Computed values

Calculations on SrPd2Bi2 [P2_1/m] with HSE06 with spin-orbit coupling yield an Eg(HSE06) − Eg(HSE06+SOC) of 0.00 eV.